With r2SCAN, we obtain for orthorhombic RuCo2GeSi2 (No. 38) (ε_[001] = +1%, uniaxial) an average DOS within approximately ±0.2 eV of the Fermi level of 0.226 states/eV per atom, a spin polarisation of the electronic states near the Fermi level of 33.69 %, a highest spin moment of any atom of 1.041 μ_B, a strain energy E_s of 0.714 meV/atom and a σ (uniaxial, tension positive) of 1.907 GPa.